Computed values

| crystal | space group | functional | result |
|---|---|---|---|
| Fe3V2P6O24Te | #1 | hybrid DFT (HSE06) | sizes of the largest moments within atomic spheres (Fe) 4.05 μB; sizes of the largest moments within atomic spheres (V) 2.17 μB |
| MoSi | #63 | DFT (r2SCAN) | elastic constant (C11) 323 GPa; elastic constant (C12) 143 GPa; elastic constant (C13) 150 GPa; elastic constant (C22) 548 GPa; elastic constant (C23) 110 GPa; elastic constant (C33) 377 GPa |
| Ga2SSeTe | #8 | evGW0@r2SCAN | computed band gap 1.9 eV |
| SrYIn | #139 | DFT (r2SCAN) | interband ε2 (0.5 eV) 28; interband ε2 (0.75 eV) 20; interband ε2 (1 eV) 22; interband ε2 (1.25 eV) 23; interband ε2 (1.5 eV) 25; interband ε2 (2 eV) 21 |